Simulation summary

According to r²SCAN, Ga3HfY in Cmcm has an Y 4d orbital occupancy per atom of 2.1, an Y 4d-band center vs. E_F (occupied states) of -2.16 eV, a Hf 5d orbital occupancy per atom of 2.9, a Hf 5d-band center vs. E_F (occupied states) of -1.80 eV, a Ga 4s orbital occupancy per atom of 1.0 and a Ga 4s-band center vs. E_F (occupied states) of -7.18 eV. At the r2SCAN+rVV10 level, ZnSr2SbP in P2_1/m shows a Zn 3d orbital occupancy per atom of 10, a VBM-referenced center of mass of the occupied Zn 3d partial DOS of -7.45 eV, a Sb 5s orbital occupancy per atom of 1.8, a VBM-referenced center of mass of the occupied Sb 5s partial DOS of -9.13 eV, a Sb 5p orbital occupancy per atom of 4.8 and a VBM-referenced center of mass of the occupied Sb 5p partial DOS of -2.06 eV. At the r²SCAN level, PdCa4O6 in R-3c shows a Pd 4d orbital occupancy per atom of 7.9, a VBM-referenced center of mass of the occupied Pd 4d partial DOS of -3.82 eV, an O 2p orbital occupancy per atom of 5.2 and a VBM-referenced center of mass of the occupied O 2p partial DOS of -2.03 eV. According to r2SCAN+rVV10, Ba8P5At in I-4 has a Ba 5p orbital occupancy per atom of 6.0, a VBM-referenced center of mass of the occupied Ba 5p partial DOS of -13.07 eV, a P 3p orbital occupancy per atom of 5.0, a VBM-referenced center of mass of the occupied P 3p partial DOS of -0.75 eV, an At 6p orbital occupancy per atom of 5.7 and a VBM-referenced center of mass of the occupied At 6p partial DOS of -3.99 eV. According to r²SCAN, Na2In2B2P4O18H2 in P2_1/c has a B 2p orbital occupancy per atom of 1.1, a VBM-referenced center of mass of the occupied B 2p partial DOS of -6.29 eV, a P 3p orbital occupancy per atom of 1.1, a VBM-referenced center of mass of the occupied P 3p partial DOS of -4.96 eV, an O 2p orbital occupancy per atom of 5.0 and a VBM-referenced center of mass of the occupied O 2p partial DOS of -2.71 eV. At the r²SCAN level, AuNi4Pu in F-43m shows an Au 5d orbital occupancy per atom of 9.5 and an Au 5d-band center vs. E_F (occupied states) of -4.85 eV. According to r²SCAN, TaNiRuZn in I-4m2 has a Ta 5d orbital occupancy per atom of 4.1, a Ta 5d-band center vs. E_F (occupied states) of -3.08 eV, a Ni 3d orbital occupancy per atom of 8.8, a Ni 3d-band center vs. E_F (occupied states) of -2.35 eV, a Ru 4d orbital occupancy per atom of 7.6 and a Ru 4d-band center vs. E_F (occupied states) of -2.68 eV. According to r²SCAN, Al5NiLa in P4/mmm has an Al 3p orbital occupancy per atom of 2.0 and an Al 3p-band center vs. E_F (occupied states) of -3.37 eV.